First-principles data

Ti3Cu (I4/mmm, #139)
functional: PET-MAD-S 1.6 (machine-learned potential)
unit cell volume (Z = 2): 124.4 Å³

β-cristobalite-type GeO2 (I-42d)
functional: RPBE
unit cell volume: 203.2 Å³
number of atoms in the cell: 12

L12 ScGa3
functional: optB88-vdW
unit cell volume (4 atoms): 70.74 Å³

CuCr(PO4)2 (P21/m, #11)
functional: r2SCAN+U
unit cell volume (24 atoms): 265.7 Å³
volume per atom: 11.07 Å³

TiReTcTe (P4/nmm, #129)
functional: r2SCAN
unit cell volume: 125.6 Å³
number of atoms in the cell: 8

TlHfO2F (Pnma, #62)
functional: r2SCAN+rVV10
unit cell volume (20 atoms): 308.6 Å³

ordered Ta2.5Nb1.5Si3 (Amm2, #38)
functional: PBEsol
unit cell volume: 439.1 Å³
number of atoms in the cell: 28

Cu4CdHgI8 (Amm2)
functional: GFN1-xTB (tight binding)
unit cell volume: 929.8 Å³
number of atoms in the cell: 28

SiIn (Fm-3m, #225)
functional: PET-MAD-S 1.6 (machine-learned potential)
unit cell volume (Z = 4): 175.7 Å³
volume per atom: 21.96 Å³

ScZnGaO4 (R3m, #160)
functional: PBEsol
unit cell volume (hexagonal axes, 21 atoms): 244.1 Å³

TaNbMoAu (F-43m, #216)
functional: r2SCAN
unit cell volume (Z = 4): 275.7 Å³
volume per atom: 17.23 Å³

Ba2IrO5 (Pnma)
functional: r2SCAN
unit cell volume (32 atoms): 482.6 Å³

MoHg6As7P7 (R3, #146)
functional: r2SCAN+rVV10
unit cell volume (hexagonal axes, 63 atoms): 1503 Å³

Na4MoO5 (C2/m, #12)
functional: r2SCAN+rVV10
unit cell volume (40 atoms): 544.0 Å³

YSc3Al2N6 (Cm, #8)
functional: PET-OMAD-S (machine-learned potential)
unit cell volume (24 atoms): 266.1 Å³
volume per atom: 11.09 Å³

PtNi3 (Cmmm, #65)
functional: PBE
unit cell volume: 98.30 Å³
number of atoms in the cell: 8

CsNa2LaBr6 (R3, #146)
functional: r2SCAN
unit cell volume (hexagonal axes): 1086 Å³
number of formula units Z: 3

K2CoO2 (P21/c, #14)
functional: r2SCAN+U
unit cell volume (20 atoms): 381.0 Å³

Li9NS3 (Pm-3m)
functional: r2SCAN
unit cell volume (Z = 1): 165.0 Å³
volume per atom: 12.69 Å³

NaAgSiF6 (Pnma, #62)
functional: r2SCAN
unit cell volume: 499.7 Å³
number of atoms in the cell: 36

La2DyAg (I4/mmm, #139)
functional: PBEsol
unit cell volume: 465.9 Å³
number of atoms in the cell: 16
volume per atom: 29.12 Å³

Pb3Hf2SnO9 (P4/mmm)
functional: PBE
unit cell volume: 213.4 Å³
number of atoms in the cell: 15
volume per atom: 14.23 Å³

Li2SiTeO6 (R3, #146)
functional: r2SCAN+rVV10
unit cell volume (hexagonal axes): 290.7 Å³
number of atoms in the cell: 30

monoclinic samarium phosphate
functional: r2SCAN+rVV10
unit cell volume (Z = 4): 281.5 Å³